Simulation summary

When O migration by the interstitial mechanism in ZnS (zinc-blende, charge -2) is calculated with RPA+ on HSE06's orbitals (remark: this method missed its lab check), the migration barrier (in all three dimensions) is 1.67 eV.
We ran HSE on vacancy-assisted diffusion of substitutional Sc on Al sites in aluminum oxide in R3̄c, rhombohedral (corundum, q = -3) and found that its migration barrier (in all three dimensions) is 2.50 eV and its top of the highest hop in which the guest moves is 2.31 eV.
We ran RPA+ on r2SCAN's orbitals on vacancy-assisted diffusion of substitutional Al on Si sites in silicon carbide (4H, q = -1, unpaired electrons: 2) (remark: r2SCAN's gap at that k-point is only 0.46 eV in one structure, and the RPA is unsure at small gaps; The program warned of lost_moment; this method missed its lab check) and found that its migration barrier (within the (0 0 1) plane) is 5.38 eV.
We ran HSE on vacancy-assisted diffusion of substitutional S on N sites in aluminum nitride (wurtzite, q = +2) (remark: The guest and the vacancy have formal charges of one sign, so they may repel, and be kept together only by the definition; this method missed its lab check) and found that its migration barrier (within the (0 0 1) plane) is 4.84 eV.
When O vacancy hopping in yttria (bixbyite, q = +2) is calculated with HSE (remark: not checked against measurements), the migration barrier (one hop, over the shortest distance, 2.92 Å) is 0.94 eV.
When vacancy-assisted diffusion of substitutional Hf on Ti sites in titanium dioxide (anatase, q = -4) is calculated with r²SCAN (remark: The r2SCAN search in 216 sites also met a path whose top is at only about 2.3 eV; this method missed its lab check), the migration barrier (within the (1 0 -1) plane) is 2.70 eV.
We ran RPA+ on HSE06's orbitals on Znᵢ diffusion in gallium nitride (wurtzite, q = +2) (remark: this method missed its lab check) and found that its migration barrier (within the (0 0 1) plane) is 1.23 eV.
We ran r²SCAN on Nᵢ diffusion in gallium phosphide (zinc-blende, q = -1) and found that its migration barrier (in all three dimensions) is 1.92 eV.
When Sᵢ diffusion in IGZO in P2/m, monoclinic (ordered crystalline, q = +2) is calculated with r²SCAN, the migration barrier (along [0 1 0]) is 1.34 eV, the upper bound on the migration barrier (within the (0 0 1) plane) is 1.63 eV and the upper bound on the migration barrier (in all three dimensions) is 2.49 eV.
We ran RPA+ on r2SCAN's orbitals on vacancy-assisted diffusion of substitutional O on Si sites in silicon (diamond-cubic, q = -1, unpaired electrons: 1) (remark: The program warned of excitonic_instability at the lowest form or on the highest hop, so an electronic state may not be the lowest; In HSE06 the form with 3 unpaired electrons is 0.09 eV lower, and its own barrier is 2.28 eV; r2SCAN's gap at that k-point is only 0.46 eV in one structure, and the RPA is unsure at small gaps; The program warned of lost_moment; this method missed its lab check) and found that its migration barrier (in all three dimensions) is 1.56 eV.
We ran RPA+ on r2SCAN's orbitals on Clᵢ diffusion in ordered In₀.₅Ga₀.₅As (ordered zinc-blende, q = -1) (remark: The lowest form's or the saddle's largest moves, in the smaller cell and then in HSE06, add up to over 0.8 Å, so HSE06's value is less sure; not checked against measurements) and found that its migration barrier (within the (0 0 1) plane) is 0.53 eV.
We ran r²SCAN on Inᵢ diffusion in germania (α-quartz, q = +3) (remark: this method missed its lab check) and found that its migration barrier (along [0 0 1]) is 0.43 eV.
We ran r²SCAN on Coᵢ diffusion in boron nitride in F4̄3m, cubic (zinc-blende, q = +1, unpaired electrons: 2) and found that its migration barrier (in all three dimensions) is 1.45 eV.
We ran CCSD(T) embedded in RPA+ on Cuᵢ diffusion in zirconium silicate (zircon-type, q = +1) (remark: this method missed its lab check) and found that its migration barrier (along [0 0 1]) is 0.07 eV.
We ran RPA+ on HSE06's orbitals on Sbᵢ diffusion in cadmium telluride (zinc-blende, q = +3) (remark: this method missed its lab check) and found that its migration barrier (in all three dimensions) is 0.55 eV.